Calculated properties

According to PET-OMat-S (machine-learned potential), monoclinic Ta₄Co₇Ni in #12 has a unit cell volume of 303.7 Å³, a number of formula units Z of 2 and a volume per atom of 12.65 Å³. According to r2SCAN+rVV10, rhombohedral Cd₃Hg₂STe₄ in #160 has a unit cell volume (hexagonal axes) of 979.4 Å³ and a number of formula units Z of 3. According to r2SCAN+D3(BJ), monoclinic seleninyl fluoride in #11 (remark: doubtful) has a unit cell volume (8 atoms) of 125.8 Å³. According to SevenNet-l3i5 (machine-learned potential), cubic InBSeF₄ in #216 has a unit cell volume of 422.4 Å³, a number of atoms in the cell of 28 and a volume per atom of 15.08 Å³. At the DFT-HSE06 level, tetragonal Sr₂InO₃F in #129 shows a unit cell volume of 220.5 Å³ and a number of formula units Z of 2. At the DFT-r2SCAN level, rhombohedral germanium monosulfide in #160 (remark: doubtful: it relaxed to a cell whose proportions differ from the given one's by over 8%) shows a unit cell volume (hexagonal axes, Z = 3) of 126.8 Å³ and a volume per atom of 21.14 Å³. According to DFT (LDA), trigonal WTi₂S₆ in #162 (remark: doubtful) has a unit cell volume of 158.6 Å³ and a number of formula units Z of 1. According to PET-OMat-S (machine-learned potential), Bi2O2Se in I4/mmm has a unit cell volume of 190.6 Å³ and a number of formula units Z of 2. At the PET-MAD-S 1.6 (machine-learned potential) level, orthorhombic La₄CuAg₅ in #38 shows a unit cell volume (20 atoms) of 511.3 Å³. At the PET-MAD-S 1.6 (machine-learned potential) level, zinc gallate spinel shows a unit cell volume (56 atoms) of 577.8 Å³. According to DFT-PBEsol, tetragonal Hf₂RhAu₃ in #99 has a unit cell volume of 104.5 Å³ and a number of formula units Z of 1. At the MACE-MPA-0 (machine-learned potential) level, high-pressure rhombohedral KO₃Cl (remark: doubtful: it relaxed to a cell whose proportions differ from the given one's by over 8%) shows a unit cell volume (hexagonal axes) of 284.2 Å³, a number of atoms in the cell of 15 and a volume per atom of 18.94 Å³. According to DFT-PBE, tetragonal Pt₂BC₂ in #139 has a unit cell volume (Z = 2) of 107.2 Å³. According to DFT-PBEsol, trigonal LaAgCdSb₂ in #156 has a unit cell volume (5 atoms) of 137.4 Å³. According to HSEsol, orthorhombic Y₂GeCl₂ in #59 has a unit cell volume of 264.8 Å³ and a number of formula units Z of 2. At the DFT-r2SCAN level, cubic copper(I) phosphate in #215 shows a unit cell volume of 89.36 Å³, a number of formula units Z of 1 and a volume per atom of 11.17 Å³.